Computed values

Within r²SCAN, YbPtGaAl [Pnma] is found to have a shear modulus G of 42 GPa and a Young's modulus of 110 GPa.
LaSe2F [Pm] was studied in r2SCAN+rVV10, where its shear modulus G equals 13.0 GPa, its Young's modulus equals 35.3 GPa, its Poisson ratio (ν) equals 0.36, its mass per unit volume equals 5.23 g/cm^3, its bulk modulus under hydrostatic loading equals 37.1 GPa and its A^U equals 1.9.
Within r²SCAN, RuOs2O6 [P42/mnm] is found to have a shear modulus G of 108 GPa and a Young's modulus of 287 GPa.
C10H14MgN4O8 [P-1] was studied in r2SCAN+rVV10, where its shear modulus G equals 9.7 GPa, its Young's modulus equals 25.2 GPa, its Poisson ratio (ν) equals 0.30, its mass per unit volume equals 1.71 g/cm^3, its bulk modulus under hydrostatic loading equals 17.2 GPa and its A^U equals 3.2.
Ba2Gd2Co4O11 [P2/m] was studied in r2SCAN+U, where its shear modulus G equals 75.1 GPa, its Young's modulus equals 193 GPa, its Poisson ratio (ν) equals 0.28, its mass per unit volume equals 7.14 g/cm^3, its bulk modulus under hydrostatic loading equals 148 GPa and its A^U equals 0.19.
BaSr2In9 [R-3m] was studied in r²SCAN, where its shear modulus G equals 7.3 GPa, its Young's modulus equals 20.6 GPa, its Poisson ratio (ν) equals 0.41, its mass per unit volume equals 6.35 g/cm^3, its bulk modulus under hydrostatic loading equals 38.9 GPa and its A^U equals 8.0.
Within r²SCAN, Mg2Mn3TiS8 [C2/m] is found to have a shear modulus G of 18.7 GPa, a Young's modulus of 51.7 GPa, a Poisson ratio (ν) of 0.38, a mass per unit volume of 3.12 g/cm^3, a bulk modulus under hydrostatic loading of 70.8 GPa and an A^U of 5.7.
Within r2SCAN+U, Ba3La7Cr7Ti3O30 [P1] is found to have a shear modulus G of 100 GPa and a Young's modulus of 254 GPa.
Pt3AgSn4 [P-3m1] was studied in r²SCAN, where its shear modulus G equals 21 GPa and its Young's modulus equals 60 GPa.
Mo3O8 [P2/c] was studied in r2SCAN+U, where its shear modulus G equals 13 GPa and its Young's modulus equals 34 GPa.
HfTiN2 [P63/mmc] was studied in r²SCAN, where its shear modulus G equals 188 GPa and its Young's modulus equals 456 GPa.
Within r²SCAN, BaPbLuTaO6 [R3] is found to have a shear modulus G of 68 GPa and a Young's modulus of 169 GPa.
Within r2SCAN+rVV10, Tl2WO6 [P321] is found to have a shear modulus G of 29 GPa and a Young's modulus of 80 GPa.
Within r²SCAN, CaAsS3 [P2_1/c] is found to have a shear modulus G of 16.6 GPa, a Young's modulus of 42.6 GPa, a Poisson ratio (ν) of 0.29, a mass per unit volume of 2.98 g/cm^3, a bulk modulus under hydrostatic loading of 32.8 GPa and an A^U of 0.55.
Within r²SCAN, CaPd4In2Sn [R-3m] is found to have a shear modulus G of 26.7 GPa, a Young's modulus of 73.8 GPa, a Poisson ratio (ν) of 0.38, a mass per unit volume of 9.17 g/cm^3, a bulk modulus under hydrostatic loading of 102 GPa and an A^U of 0.67.
Within r²SCAN, Sc3Ru2Ag [P4/mmm] is found to have a shear modulus G of 49.3 GPa, a Young's modulus of 130 GPa, a Poisson ratio (ν) of 0.31, a mass per unit volume of 7.04 g/cm^3, a bulk modulus under hydrostatic loading of 114 GPa and an A^U of 0.49.